Computed values

crystal & space group & functional & remark & net moment per formula unit [μB] \\
\hline
Hf1 Ir1 Mn1 Rh1 & F-43m, no. 216 & HSE06 & - & 5.02 \\
Rb1 Sn1 & P-43m, no. 215 & r2SCAN & - & 0.00 \\
Fe1 Pt2 & I4_1/amd, no. 141 & r2SCAN & - & 4.03 \\
CaFeF6 & R-3 & r2SCAN & another spin order may be lower & 4.0 \\
Mn3Al2Si3O12 & Ia-3d & revTPSS & - & 15.0 \\
Ga1 Pr3 Se2 & Immm, no. 71 & r2SCAN & 4f moments left out & 0.00 \\
K1 Na1 O6 Os2 & Imma, no. 74 & r2SCAN & - & 0.00 \\
Fe3 Ni2 Pt1 & P4/mmm, no. 123 & HSEsol & another spin order may be lower & 11.54 \\
O4 Pt1 Ru1 & Cmmm, no. 65 & PBE & other calculations of this phase find no net moment & 0.52 \\
Ag1 Co1 F6 & P-1, no. 2 & r2SCAN+U & - & 2.0 \\
As2 Ga2 S2 Sr3 & R-3m, no. 166 & r2SCAN & - & 0.00 \\
spinel ZnRh2O4 & - & r2SCAN & - & 0.00 \\
Mg1 Mo1 Sc1 & P4/nmm, no. 129 & r2SCAN & - & 0.00 \\
Au2 Zr1 & I4/mmm, no. 139 & r2SCAN+rVV10 & the magnetic order is undecided & 0.00 \\
Ru1 S2 & Pnnm, no. 58 & r2SCAN & - & 0.00 \\
Fe1 Hf3 Rh2 & P4/mmm, no. 123 & optB86b-vdW & - & 0.29 \\
β-FeB & - & r2SCAN & - & 2.05 \\
Fe4 Ga4 N1 & I4/mmm, no. 139 & PBEsol & another spin order may be lower & 2.79 \\
Br3 Cs2 Ga2 I3 & R3m, no. 160 & r2SCAN+rVV10 & - & 0.00 \\
Ge1 Lu1 Os2 & Fm-3m, no. 225 & r2SCAN & - & 0.00 \\
Mg1 Mn1 Pb1 & P4/nmm, no. 129 & r2SCAN & - & 0.00 \\
CoSb & P6/mmm & r2SCAN & - & 0.00 \\
Pd3 Si3 Ti1 & Immm, no. 71 & r2SCAN & - & 0.00 \\
Co2CuGe2 & Pmma & r2SCAN & - & 0.89 \\